formula, space group, theory, remark, result
Sr2Ca2Ru4SiGe3, I4mm, r2SCAN+SOC, -, unit-cell volume 522.6 Å³; number of formula units Z 2
cubic zinc chromium telluride (ZnCr2Te4), No. 227, GGA-PBE, -, unit cell volume (56 atoms) 1494 Å³
cubic intermetallic TiMnFeGa, No. 215, r²SCAN, doubtful, volume of the unit cell 219.3 Å³; number of formula units Z 4
cubic intermetallic BaAuGa, No. 198, r²SCAN, -, unit cell volume (Z = 4) 338.5 Å³
rhombohedral LaAl3B4O12, No. 155, r²SCAN, -, volume of the conventional unit cell (hexagonal axes) 558.6 Å³; number of formula units Z 3; volume per atom 9.310 Å³
monoclinic sodium manganese fluoride (NaMnF5), No. 15, r2SCAN+U, -, unit cell volume (28 atoms) 374.1 Å³; volume per atom 13.36 Å³
Nb2CCl2, P-3m1, r2SCAN+rVV10, -, volume of the conventional unit cell 85.10 Å³; number of formula units Z 1; volume per atom 17.02 Å³
cubic cesium nickel chromium chloride (CsNiCrCl6), No. 216, GGA-PBE, -, conventional cell volume (36 atoms) 916.9 Å³